Computed values

Compound  Symmetry  Method  Remark  Result
monoclinic BaAlH3  No. 11  r2SCAN  -  total magnetic moment 0.00 μB/formula unit
orthorhombic Ca2YMn3O9  No. 62  r²SCAN+U  the magnetic order is undecided  net moment 10.00 μB per formula unit
Pb2FeBiO6  Fm-3m  PBEsol  another spin order may be lower  magnetic moment 2.93 μB/formula unit
ErNbO2  R-3m  PBEsol  another spin order may be lower  net moment 2.46 μB/formula unit
tetragonal Ba3NiN2O  No. 123  PBEsol  other calculations of this phase find no net moment  net moment 1.76 μB per formula unit
1T-PtSe2  No. 164  r²SCAN+rVV10  -  total magnetic moment 0.00 μB/formula unit
tetragonal MnFePt3Ni3  No. 99  PW91  another spin order may be lower  magnetic moment 9.26 μB/formula unit
ThXeO4F4  F-43m  r²SCAN+rVV10  -  total spin moment 0.00 μB/formula unit
triclinic BiRuO5  No. 1  r²SCAN+rVV10  -  total spin moment 0.00 μB per formula unit
V2RuIr  I4/mmm  PBE  -  magnetic moment 0.00 μB/formula unit
tetragonal MgBeSe2  No. 122  r²SCANh  -  total magnetic moment 0.00 μB per formula unit
orthorhombic CuAl3P2Se2  No. 26  HSE06  -  total spin moment 0.00 μB per formula unit
PdIr2F9  P321  r2SCAN  -  net magnetic moment per formula unit 3.0 μB
TiO2  C2/m  PBE  -  net moment 0.00 μB/formula unit
cubic In3(PO4)2  No. 220  r2SCAN  -  total spin moment per formula unit 0.00 μB
Bi7CoO6(BO3)4  P1  r²SCAN+rVV10  the magnetic order is undecided  net moment 0.00 μB/formula unit
Y2MoN3  Pnma  r2SCAN  -  magnetic moment per formula unit 0.00 μB
orthorhombic ZnIn2S4  No. 55  PBE  -  total magnetic moment per formula unit 0.00 μB
orthorhombic FeNbTe2  No. 53  r²SCAN+rVV10  -  total magnetic moment 2.07 μB per formula unit
orthorhombic Zr12Al3N4  No. 25  r2SCAN  -  net moment 0.00 μB/formula unit
Hf2VCN2  I4mm  SCAN  not the ground state  magnetic moment per formula unit 0.00 μB
B19 TiAu  -  AM05  other calculations of this phase find no net moment  net magnetic moment 0.58 μB/formula unit
orthorhombic LaNiAl4  No. 63  r2SCAN  -  total magnetic moment per formula unit 0.00 μB
rhombohedral Mn2IBrCl2  No. 160  r²SCAN+U+rVV10  -  net moment per formula unit 0.00 μB